Computed values

r2SCAN gives monoclinic Ag2SiSe3 (P2_1/c) a unit cell volume of 585.1 Å³ and a number of atoms in the cell of 24.

r²SCANh gives monoclinic LiBa3LuSi2N6 (Cc) a cell volume V (Z = 4) of 861.6 Å³.